DFT results

Within r²SCAN+rVV10 with HSE06 band edges, Hf5Te4 (100) on an Au2O3 (010) substrate (remark: this method failed a lab check: a barrier's change between two metals on one substrate) is found to have an electron barrier of 0.740 eV and a hole barrier of 1.76 eV.
RhRuO4 [I4_1md, #109] was studied in r2SCAN (remark: The state that began with all its spins parallel has lost its moments, and lies 21 meV per spin above this order in r2SCAN, which is far less than parallel spins do in the model. So its spins don't follow the model, and none of these values can be relied on), where its Neel temperature equals 220 K and its mean field temperature equals 309 K.
The (10-1) surface plane of Ag2NiRhF8 [P2/m, #10] (terminated by 2 F over 2 F and Ag2NiRh) was studied in r2SCAN, where its work function equals 6.96 eV.
Cd2Ge3 [C2/m, #12] was studied in optB86b-vdW, where its volume equals 21.2 Å³/atom.
Within r²SCAN+rVV10, C4H10CuN2O4 [C2/m, #12] is found to have a mean Bader charge (N) of -1.16 e, a mean Bader charge (H) of 0.28 e, a mean Bader charge (Cu) of 1.16 e, a mean Bader charge (C) of 0.85 e and a mean Bader charge (O) of -1.26 e.
Within r²SCAN+U, Mg14ZnNiO16 [Pmmm, #47] is found to have an electron mass (along c) of 10 m_e and an electron mass (along a) of 12 m_e.
Within r²SCAN and r²SCAN+rVV10, CH3NH3AsO2·H2O [P21] (remark: signs depend on the cell's orientation) is found to have an electrons' part of the Pockels coefficient (r22) of -0.23 pm/V, an electrons' part of the Pockels coefficient (r63) of -0.12 pm/V, an electrons' part of the Pockels coefficient (r43) of -0.12 pm/V, an electrons' part of the Pockels coefficient (r32) of -0.14 pm/V, an electrons' part of the Pockels coefficient (r52) of -0.13 pm/V and an electrons' part of the Pockels coefficient (r12) of 0.04 pm/V.
Within r2SCAN, La3Cu2Sn4 [C2/m, #12] is found to have a reflectance (450 nm) of 50 %, a reflectance (550 nm) of 49 %, a reflectance (633 nm) of 53 % and a reflectance (650 nm) of 53 %.
Within r2SCAN, CaHfSi2O7 [C2, #5] is found to have a mean electron mass of 0.70 m_e.
Within r2SCAN, LaMgPt2P2 [P-3m1, #164] is found to have a field gradient Vzz (La) of -0.62 ×10²¹ V/m², a field gradient's asymmetry (La) of 0.00, a quadrupole coupling size (La) of 3.08 MHz, a highest NQR line (La) of 0.661 MHz, a field gradient Vzz (Mg) of 0.09 ×10²¹ V/m² and a field gradient's asymmetry (Mg) of 0.00.
BiIn2GaO5 [P-6m2, #187] was studied in r2SCAN, where its volume equals 13.8 Å³/atom.
Mg3Cu8Ga [R3m, #160] was studied in r2SCAN, where its wavelength (dip in reflectance) equals 670 nm and its reflectance (dip in reflectance) equals 68 %.